Crystal; Space group; Method; Total spin moment [μB per formula unit]
LuC; Fm-3m; r2SCAN; 0.00